Calculated properties

We ran DFT-r2SCAN on a neutral Ni monovacancy in SrNiRhSn$_2$ in P4/nmm (Ni-rich limit) and found that its defect formation energy is 0.6 eV.
We ran r2SCAN+SOC on a neutral Ge monovacancy (next to 2 Ge, 3 Si and 5 W) in W$_4$MoGe$_5$Si$_5$ in Cm (30-atom host supercell, chemical potentials taken from the elemental phases) (remark: doubtful: it includes the strain energy of another functional's geometry) and found that its defect formation energy is 1.6 eV.
When a neutral Ga monovacancy in ZrPtGa in P$\bar{6}$2c (Ga-rich limit) is calculated with DFT-r2SCAN (remark: ends as Pt on Ga's site beside a vacancy of Pt), the defect formation energy is 2.5 eV.
We ran DFT-r2SCAN on a neutral Y monovacancy in Y$_4$Ag$_3$In in R$\bar{3}$m (Y-rich limit) and found that its defect formation energy is 1.7 eV.